Computed values

Calculations on C at the O position in melt-quenched amorphous Zr–O (33.3 at.% Zr and 66.7 at.% O) with HSE06 (remark: this method missed its lab check; a learned potential made the glass) yield a σ of the vertical level E − EV over sites, q = -2 → -1 of 0.24 eV.

With HSE06, we obtain for a N interstitial in melt-quenched amorphous La–O (40 at.% La and 60 at.% O) (remark: this method missed its lab check; a learned potential made the glass; only 2 of 5 sites gave a value) a σ of the vertical level E − EV over sites, q = +1 → 0 of 0.41 eV.

With HSE06, we obtain for interstitial H in amorphous MgAl2O4 (remark: this method missed its lab check; a learned potential made the glass; only 3 of 6 sites gave a value) a σ of the vertical level E − EV over sites, q = 0 → +1 of 1.96 eV.

Calculations on a Co interstitial in melt-quenched amorphous Hf–O (33.3 at.% Hf and 66.7 at.% O) with HSE06 (remark: this method missed its lab check; a learned potential made the glass) yield a σ of the vertical level E − EV over sites, q = +3 → +2 of 0.28 eV, a σ of the vertical level E − EV over sites, q = +2 → +1 of 0.35 eV, a σ of the vertical level E − EV over sites, q = +1 → +2 of 0.22 eV and a σ of the vertical level E − EV over sites, q = 0 → +1 of 0.38 eV.

Calculations on Nb on Ta's site in amorphous Ta2O5 with HSE06 (remark: this method missed its lab check; a learned potential made the glass; often inside a band) yield a σ of the vertical level E − EV over sites, q = 0 → -1 of 0.14 eV.